- MnNiP (space group Pnma): r2SCAN shear modulus G 76.0 GPa, Young's modulus (Y) 192 GPa, lateral contraction ratio ν 0.27, crystal density 6.72 g/cm3, K 136 GPa, universal anisotropy factor A<sub>U</sub> 0.11